Calculated properties

r2SCAN+rVV10 gives monoclinic Y₂ScIn₃Te₆ in C2/m a shear modulus of 22.6 GPa, a Young modulus of 55.4 GPa, a Poisson's coefficient ν of 0.23, a volumetric mass density of 5.72 g cm⁻³, a bulk modulus of 34.1 GPa and a universal anisotropic index of 1.4.

r2SCAN+U predicts that rhombohedral CsMn(NO₂)₃ in R3 has an energy separation to the next valence band of the same spin of 0.00 eV.